| Compound | Space group | Functional | Distance to the next valence band [eV] |
|---|---|---|---|
| TiAl₁₀Ba₃O₂₀ | #12 | r2SCAN meta-GGA | 0.00 |